Computed values

Formula; Space group; System; Functional; Result
Sc6Hf3C8; P-31m; -; r2SCAN; "crystallographic density Dx 6.45 g cm⁻³; ΔE vs. competing phases 103 meV per atom; cohesion energy 6.82 eV/atom; DOS(EF) 0.56 per eV per atom"
Ca2Ir4ZnGa3; P-4m2; -; HSE06; density of states N(E) averaged over approximately EF ± 0.4 eV 0.290 states/eV per atom
Ca3Sc2O6; I4/mmm, tetragonal; -; MACE-MPA-0 (machine-learned potential); ΔEf -3.22 eV/atom
ordered CuGaSe1.5S0.5; C2, monoclinic; -; ensemble Monte Carlo (on r2SCAN's valleys corrected by HSE06); "average electron velocity over the first 50 nm at 100 kV/cm 3.78 10⁷ cm/s; electron drift velocity vd at E = 100 kV/cm 0.63 10⁷ cm/s"
Y5GeSi2; I4/mcm, tetragonal; -; r2SCAN; "mean Bader effective charge QB of Y 1.37 e; mean Bader effective charge QB of Ge -2.43 e; mean Bader effective charge QB of Si -2.13 e"
Au2Ag7Ga2; C2/m, monoclinic; (110) surface, 13.9-Å-thick slab; vdW-DF2; density of states N(E) averaged over approximately EF ± 0.2 eV 0.336 states/eV per atom
CeTh3S8; I4/mmm, tetragonal; -; r2SCAN; electron mass m* in the basal (ab) plane 10 m0
HfZr2Rh3; -; (001) film, about 15 Å thick (on the ordered crystal's own axes), with Ni for the outermost Rh; HISS; computed bandgap energy 0.00 eV